{"formula": "KLiMoO4", "sg": "I-4", "xc": "TASK", "calculated band gap E_g [eV]": 5.70}
{"formula": "YMoO3", "sg": "Pnma", "xc": "HSE", "calculated band gap E_g [eV]": 2.67}